DFT results

| crystal | symmetry | system | theory | result |
|---|---|---|---|---|
| Ba7Ti(BO3)6 | R-3, #148 | T = 600 K | r2SCAN | lattice thermal conductivity κL in the a direction 0.78 W m-1 K-1; b-direction phonon thermal conductivity kph 0.78 W m-1 K-1; κL along c 0.88 W m-1 K-1 |
| Pt2Si | P-62m | - | HSE06 + spin-orbit coupling | intrinsic Seebeck coefficient at 300 K 8 μV K⁻¹; intrinsic Seebeck coefficient at 600 K 15 μV K⁻¹; intrinsic Seebeck coefficient at 900 K 21 μV K⁻¹ |